Calculated properties

Crystal; Symmetry; System; Theory; Volume that one added N atom takes up [Å³]; Change of the cell's net moment with one N atom added [μB]
Ca₂ScO₃; Immm; interstitial N (Nᵢ); r2SCAN; 22.6; 0.00